Calculated properties

| compound | symmetry | theory | result |
|---|---|---|---|
| Ti10O13 | C2/m | r²SCAN+DMFT at 600 K with no U on the anions | DMFT optical spectral weight below 0.5 eV relative to band theory 88 %; visible light transmittance of a 10 nm metal film (DMFT) 61 %; DMFT solar absorptance of a flat surface 30.2 %; α_DMFT(λ = 5000 nm) 38.9 per μm; 5000 nm optical reflectivity within DMFT 86 %; band gap in the paramagnetic state (DMFT optics) 0.0 eV |
| Ti4GeN3 | P6_3/mmc | r²SCAN+DMFT at 600 K with no U on the anions | DMFT optical spectral weight below 0.5 eV relative to band theory 96 %; T_vis of a 10 nm film from DMFT 30.8 %; fraction of incident solar energy absorbed by the flat metal surface in DMFT 35 %; α_DMFT(λ = 633 nm) 84.4 per μm; 633 nm optical reflectivity within DMFT 70 %; band gap in the paramagnetic state (DMFT optics) 0.0 eV |